Nb8In (I4/mmm) | PET-OMat-S (machine-learned potential) | unit-cell volume (Z = 2) 337.7 Å³ | volume per atom 18.76 Å³
caesium graphite (CsC₈) (Fddd) | PET-OMAD-S (machine-learned potential) | conventional cell volume (Z = 8) 1000 Å³ | volume per atom 13.89 Å³
BGa₄P₅ (R3m) | DFT-r2SCAN | unit-cell volume (hexagonal axes, 30 atoms) 556.4 Å³
K3Mn2Si2O8 (P2) | DFT-PBE | volume of the unit cell 240.0 Å³ | number of atoms in the cell 15